Compound, Symmetry, Case, Functional, Remark, Result
triclinic Ba₃Al₄O₉, P1̄, "Si replacing Al, site 2i at 0.26 0.72 0.43, in the growth that favours it most", r2SCAN with HSE06 band edges, further charges may be stable, formation energy with Fermi level in mid gap -0.44 eV
delafossite CuGaO₂, R3̄m, CB electrons, r2SCAN + SOC, -, Seebeck coefficient at 300 K (doping 1e+18 per cm³) -405 μV/K; Seebeck coefficient at 300 K (doping 1e+19 per cm³) -214 μV/K; Seebeck coefficient at 300 K (doping 1e+20 per cm³) -69 μV/K
monoclinic C₁₀H₁₂N₂O₆SZn, C2/c, -, r2SCAN+rVV10, -, electron effective mass 31.00 m_e
rhombohedral C₁₂H₂₄Br₂N₆S₃Zn, R3, -, r2SCAN+rVV10, -, field gradient Vzz (Zn) 2.78 ×10²¹ V/m²; field gradient's asymmetry (Zn) 0.00; quadrupole coupling size (Zn) 8.19 MHz; highest NQR line (Zn) 2.46 MHz; field gradient Vzz (S) 21.5 ×10²¹ V/m²; field gradient's asymmetry (S) 0.43
tetragonal Y₃Ru₂Ga, P4/mmm, -, r2SCAN, -, interband ε2 (3 eV) 13; interband ε2 (5 eV) 8.7
tetragonal Mg₅Te₄S, I4̄m2, at 300 K, r2SCAN+rVV10, -, frequency below which heat is carried in 100 nm grains (50%) 51 cm-1; frequency below which heat is carried in 100 nm grains (90%) 107 cm-1
monoclinic Cs₂WOF₆(1 1 0) slab, Cm, -, r2SCAN, perhaps lowered by a distortion, surface energy 0.10 J/m2
orthorhombic La₈Nb₇O₂₂(1 0 0) slab, Ccc2, 4 O termination above 4 La, r2SCAN, -, work function 2.00 eV
olivine-type Mg₂SnS₄, -, -, r2SCAN, -, elastic constant (C11) 87.5 GPa; elastic constant (C12) 35.7 GPa; elastic constant (C13) 30.4 GPa; elastic constant (C22) 88.1 GPa; elastic constant (C23) 29.4 GPa; elastic constant (C33) 137 GPa
Mg3CuAu2, Cmmm, -, r2SCAN, -, "electrons per atom (filled shells, Cu 3d) 9.9; band centre from the Fermi level (filled shells, Cu 3d) -3.00 eV; electrons per atom (filled shells, Au 5d) 9.8; band centre from the Fermi level (filled shells, Au 5d) -5.19 eV"
monoclinic Zr(PO₄)F, C2/c, "Cl replacing O, site 8f at 0.16 0.01 0.41", HSE06, -, transition level above valence band (+1/-1) 4.65 eV; transition level below conduction band (+1/-1) 1.48 eV
cubic HfVZn₄, F4̄3m, -, r2SCAN, -, states at Fermi level with spin-orbit coupling 0.36 per eV per atom; cohesive energy with spin-orbit coupling 2.99 eV/atom
monoclinic KDy(SO₄)₂·H₂O(0 1 1) slab, P2₁/c, "H termination above 2 O (out of O₂H), half a plane of K₂O₂H₂, H (out of O₂H) and O", r2SCAN, -, surface energy 0.32 J/m2
monoclinic AuGaS₂, Cc, Fe replacing Ga, DD-RSH-CAM, -, transition level above valence band (0/-1) 0.68 eV; transition level below conduction band (0/-1) 1.92 eV
monoclinic Co₂TeSe₃, C2/m, -, r2SCAN+rVV10, -, absorption of a small sphere in water (400 to 700 nm) 17 μm²/μm³; absorption of a small sphere in water (700 to 1350 nm) 6.6 μm²/μm³
YPt2ZnAl, I-4m2, -, r2SCAN, -, states at the Fermi level 0.43 per eV per atom
trigonal InCrVF₆, P312, -, r2SCAN+U, -, field gradient Vzz (In) -2.93 ×10²¹ V/m²; field gradient's asymmetry (In) 0.00; quadrupole coupling size (In) 54.8 MHz; highest NQR line (In) 9.13 MHz; field gradient Vzz (Cr) 0.79 ×10²¹ V/m²; field gradient's asymmetry (Cr) 0.00
triclinic NaLa₈Ag₇O₁₆, P1̄, -, r2SCANh, -, volume 19.4 Å³/atom
monoclinic GaSbS₃, P2₁/c, -, r2SCAN+rVV10, -, volume 24.2 Å³/atom
Pb₀.₃₆Zr₀.₃₄Al₀.₃O₁.₄₉ glass, -, -, r2SCAN+rVV10, a learned potential made the glass, density 6.143 g/cm³; Young's modulus 76.398 GPa; mean coordination of the cations 5.041; mean bond length 2.144 Å; formation energy -2.808 eV/atom
monoclinic Ca₂V₂O₇, C2/m, Ca interstitial, r2SCAN with HSE06 band edges, -, transition level above valence band (+2/+1) 3.55 eV
tetragonal TiNbPd, P4/nmm, -, r2SCAN, -, mean Bader basin volume (Ti) 10.9 Å³; mean Bader basin volume (Nb) 19.0 Å³; mean Bader basin volume (Pd) 19.3 Å³
Pd2CdPb, Fm-3m, (331) surface, r2SCAN+rVV10, -, work function 4.32 eV
monoclinic Na₃Cr₃TaS₈, C2/m, -, r2SCAN, -, calculated band gap 0.00 eV
tetragonal Rb₂CuAuF₆, I4/mmm, -, r2SCAN, -, mean Bader basin volume (Rb) 24.6 Å³; mean Bader basin volume (Cu) 8.7 Å³; mean Bader basin volume (Au) 18.6 Å³; mean Bader basin volume (F) 14.1 Å³
tetragonal Zr₄AuZn, P4/mmm, -, r2SCAN, -, field gradient Vzz (Zn) -1.19 ×10²¹ V/m²; field gradient's asymmetry (Zn) 0.00; quadrupole coupling size (Zn) 3.51 MHz; highest NQR line (Zn) 1.05 MHz
cubic KBaAmWO₆, F4̄3m, -, r2SCAN, -, energy above hull 28 meV/atom; cohesive energy 5.81 eV/atom; density 7.65 g/cm³; formation energy with spin-orbit coupling -2.802 eV/atom
orthorhombic Sn₃SiO₈, C222, -, PBEsol, without LO-TO splitting, highest zone-center phonon 830 cm-1
cubic ScRuRhIn, F4̄3m, 99Ru nuclear gamma resonance (NGR) spectrum, r2SCAN, -, isomer shift against Ru metal (Ru) -0.57 mm/s; quadrupole coupling (Ru) 0.00 mm/s
tetragonal MnPd₉Ag₂, P4/mmm, -, r2SCAN, "metallic, and in good metals electrons carry most of the heat", bulk over shear modulus 3.23; longitudinal sound speed 4.51 km/s; transverse sound speed 2.11 km/s; mean sound speed 2.38 km/s; Debye temperature 286 K; minimum lattice thermal conductivity 0.79 W/(m K)
α-Al2O3, R-3c, C on Al's site next to Mg on Al's site, r2SCAN, -, metastable transition level above valence band (-2/-3) 5.58 eV
I4mm BaSrTi2O6(110) [perovskite (100)] on Cmc21 SrBi2Ta2O9(100), -, -, r2SCAN+rVV10 with HSE06 band edges, -, valence offset (film less substrate) 0.0231 eV; conduction offset (film less substrate) -0.407 eV